DFT results

Formula, Space group, Functional, Result
triclinic As2 Cs4 Mn1 S8, "P-1, triclinic", r²SCAN+rVV10, gap slope with pressure -16.6 meV/GPa; calculated gap slope with log volume 0.29 eV; calculated least direct gap slope with log volume 0.27 eV; log moment slope with log volume 0.02; hydrostatic bulk modulus 17.4 GPa
AgSnAsSe3, P21/m, r²SCAN+rVV10, gap slope with pressure -54.7 meV/GPa; calculated gap slope with log volume 1.35 eV; calculated least direct gap slope with log volume 0.88 eV; hydrostatic bulk modulus 24.7 GPa